formula & symmetry & case & theory & result \\
\hline
SbF5 (antimony pentafluoride) & C2/c & (110) face, terminated by F over F, F, F and F & r²SCAN+rVV10 & directionally averaged tensile surface stress -0.1 N/m \\
SnSrI4 & C2/m & - & r²SCAN+rVV10 shifted to the HSE06 gap & refractive index at 589 nm for light polarized at 19° to a 2.35; principal index of refraction at λ = 589 nm with vibration direction 11° from c 2.40; refractive index for 589 nm light polarised parallel to the b-axis 2.44 \\